Computed values

The (112̄0) surface plane of TaNbC (space group P3m1, trigonal) (slab thickness = 9.3 Å) was studied in MACE-MPA-0 (machine-learned potential), where its surface energy equals 2.93 J/m^2.
The (110) surface plane of CoCuAl (space group F4̄3m, cubic) (slab thickness = 5.9 Å) was studied in GGA-PBE (remark: doubtful), where its surface energy equals 1.20 J/m^2.
The (001) surface plane of KIr₂B₂H (space group P4/mmm, tetragonal) (same facet, different termination) was studied in r2SCAN meta-GGA, where its surface energy equals 0.73 J/m^2.
Within r2SCAN+rVV10, the (101̄2) surface plane of AcPtSn (space group P6₃/mmc, hexagonal) is found to have a surface energy of 0.98 J/m^2.
Within GGA-PBE, the (010) surface plane of PtPdGeSi (space group P2₁/m, monoclinic) (slab thickness = 7.2 Å) (remark: doubtful: it includes the strain energy of another functional's geometry) is found to have a surface energy of 1.25 J/m^2.
Within r2SCAN+rVV10, the (103) surface plane of scheelite-type hafnium orthosilicate (space group I4₁/a, tetragonal) is found to have a surface energy of 1.81 J/m^2.
Within r2SCAN meta-GGA, the (001) surface plane of ruthenium(IV) oxide (space group P4₂/mnm, tetragonal) (slab thickness = 6.2 Å) (remark: doubtful: it includes the strain energy of another functional's geometry) is found to have a surface energy of 1.98 J/m^2.
Within PET-OMat-S (machine-learned potential), the (101) surface plane of Hf₄NiP (space group P4/mcc, tetragonal) (slab thickness = 8.0 Å) is found to have a surface energy of 1.70 J/m^2.
Within r2SCAN meta-GGA, the (011) surface plane of lithium magnesium phosphate (space group Cmcm, orthorhombic) is found to have a surface energy of 0.92 J/m^2.
The (011) surface plane of WFeP (space group Pnma, orthorhombic) was studied in r2SCAN meta-GGA, where its surface energy equals 2.14 J/m^2.
Within r2SCAN+rVV10, the (111) surface plane of Pt₂TiSn (space group Fm3̄m, cubic) is found to have a surface energy of 1.21 J/m^2.
The (010) surface plane of TiGeO₄ (space group Cmmm, orthorhombic) (slab thickness = 9.6 Å) was studied in SevenNet-0+D3(BJ) (machine-learned potential), where its surface energy equals 1.21 J/m^2.